Formula; Symmetry; Theory; Energy above hull [meV/atom]; Cohesive energy [eV/atom]; Density [g/cm³]
C6H12CuN6O10; P-1; r2SCAN+rVV10; 312; 4.40; 2.09